Within r2SCAN+rVV10, TiSnO3 (titanium tin oxide) (space group R-3, No. 148) is found to have a self-trapping energy of the electron polaron of 0.38 eV and a depth of the electron polaron state below the conduction band minimum of 1.03 eV. Within r2SCAN+rVV10, BiSbClF7 (space group P-1, No. 2) is found to have a self-trapping energy of the electron polaron of 1.39 eV, a depth of the electron polaron state below the conduction band minimum of 3.18 eV and a self-trapping energy EST of an electron polaron on a metal or metalloid atom of 1.39 eV.